We ran r²SCAN, with a core hole on triclinic Sm2As4O9 (space group P-1) (element: As) and found that its mean As 3d5/2 binding energy with a core hole is 42.19 eV and its range of the As 3d5/2 binding energies over the sites is 0.30 eV.